Computed values

Formula, Space group, Case, Functional, Remark, Result
MnPd6Zn, P4/mmm, -, DFT (r2SCAN), -, magnetic moment 0.00 μ_B/atom
Ag2Cr2O7, P-1, n-type conduction, r²SCAN+SOC, "The undoped crystal's own electrons and holes change the coefficient by 10 μV/K or more up to 10¹⁸ per cm³ at 900 K, and the second set's often at heavier doping and lower temperature too. Those values hang on the gap, and on giving electrons and holes the same relaxation time. r2SCAN usually makes a gap too narrow. HSE06 gives these bands a gap of 2.42 eV; The electrons are so heavy that they may hop rather than move in bands, which the calculation assumes", Seebeck coefficient at 600 K and a carrier concentration of 1e+18 cm⁻³ -790 μV/K; Seebeck coefficient at 600 K and a carrier concentration of 1e+19 cm⁻³ -592 μV/K; Seebeck coefficient at 600 K and a carrier concentration of 1e+20 cm⁻³ -393 μV/K; Seebeck coefficient at 600 K and a carrier concentration of 1e+21 cm⁻³ -194 μV/K